DFT results

## AlRu5Sc4 (P4/mmm, no. 123)
r2SCAN results
field gradient Vzz (Al): -0.65 ×10²¹ V/m²
field gradient's asymmetry (Al): 0.00
quadrupole coupling size (Al): 2.32 MHz
highest NQR line (Al): 0.696 MHz

## AlNiPt2 (P4/mmm, no. 123)
r2SCAN results
width of hyperbolic range: 0.00 eV
mean interband ε2 from 800 to 2500 nm: 34

## Hf3MnRh2 (P4/mmm)
r2SCAN results
net magnetic moment: 0.0 μB/atom

## KNaSe (Pnma, no. 62)
r2SCAN+rVV10 results
shear modulus: 15.2 GPa
Young's modulus: 37.9 GPa
Poisson ratio: 0.25
density: 2.85 g/cm³
hydrostatic bulk modulus: 24.9 GPa
universal anisotropy index: 0.34